When In on Hf's site next to interstitial F in monoclinic HfO2 (P21/c) is calculated with DFT-HSE06 (remark: In_Hf–F_i can rearrange into a lower defect; shallow levels aren't counted), the lowest stable charge is -2 e. We ran DFT-HSE06 on a Ge_Al-Zn_Al pair in α-Al2O3 (remark: some electrons of Ge_Al–Zn_Al(-4) may be the host's own; Ge_Al–Zn_Al(-4) may not be converged; shallow levels aren't counted) and found that its lowest stable charge is -4 e.